| Crystal | Symmetry | Theory | Remark | Net magnetic moment [μB per formula unit] |
|---|---|---|---|---|
| YCuCr3O8 | P3m1 | PBE+U | another spin order may be lower | 6.01 |
| RbMo3Se3 | P63/m | r2SCAN | - | 0.00 |
| titanium vanadium molybdenum oxide TiVMo2O6 | R3 | GAM | other calculations of this phase find no net moment | 4.13 |
| rubidium nickel chloride Rb2NiCl5 | I4mm | HSE06 | - | 1.00 |
| In2GeSe | P2_1/m | r2SCAN+rVV10 | - | 0.00 |
| LiGaH4 (lithium tetrahydridogallate) | I4_1/a | r2SCAN+rVV10 | - | 0.00 |
| HfZr2Co6Sn3 | Immm | PBEsol+SOC | another spin order may be lower | 6.05 |
| thallium cadmium bromide TlCdBr3 | Pnma | r2SCAN+rVV10 | - | 0.00 |
| half-Heusler TiCoSn | - | PBEsol | - | 0.00 |
| lead manganese chloride PbMn2Cl6 | P-31m | r2SCAN+U+rVV10 | - | 0.00 |
| Zr6PdBi2 intermetallic | P-62m | r2SCAN | - | 0.00 |
| Ac2CoVO6 | C2/m | r2SCAN | - | 0.00 |